| Formula | Space group | Functional | States at Fermi level with spin-orbit coupling [per eV per atom] |
|---|---|---|---|
| Sr2InPbP | P21/m | r2SCAN+rVV10 | 0.04 |
| RbNiNpS3 | P21/m | r2SCAN+rVV10 | 0.28 |
| Zr3Ir2PdAl3 | P-62m | r2SCAN | 0.44 |
| PdSb4 | P21/c | r2SCAN+rVV10 | 0.36 |